{"formula": "Ti6BBi2", "sg": "#189", "xc": "r²SCAN", "wavelength of the reflectance dip [nm]": 520, "reflectivity at the bottom of the spectral dip [%]": 42}
{"formula": "La3PtNTe", "sg": "#11", "xc": "r2SCAN+rVV10", "wavelength of the reflectance dip [nm]": 670, "reflectivity at the bottom of the spectral dip [%]": 20}
{"formula": "Y2MgSi2", "sg": "#127", "xc": "r²SCAN", "wavelength of the reflectance dip [nm]": 410, "reflectivity at the bottom of the spectral dip [%]": 45}
{"formula": "MgTiPdPt", "sg": "F-43m", "xc": "r²SCAN", "wavelength of the reflectance dip [nm]": 550, "reflectivity at the bottom of the spectral dip [%]": 40}